Simulation summary

r²SCAN+U+rVV10 gives triclinic Tl$_2$MoI$_4$Cl$_2$ (space group P$\bar{1}$) an effective hole mass 17° away from the [110] direction of 0.77 m₀, an effective hole mass 17° away from the [1$\bar{1}$0] direction of 2.5 m₀ and a hole effective mass m$_h$* at 16° from the (001) normal of 9.8 m₀.

DFT-r2SCAN gives vaterite-type YBO$_3$ (space group C2/c) an out-of-plane hole effective mass (⊥ ab) of 1.5 m₀, a hole effective mass along b of 10 m₀ and an effective mass of holes in the a direction of 23 m₀.

r²SCAN+U gives orthorhombic RaCoO$_2$Br (space group Cmcm) an effective mass of holes in the c direction of 2.6 m₀ and an effective mass of holes in the a direction of 21 m₀.

r²SCAN+rVV10 gives hexagonal NaSrAs (space group P$\bar{6}$2m) a basal-plane hole effective mass of 1.6 m₀ and an effective mass of holes in the c direction of 0.21 m₀.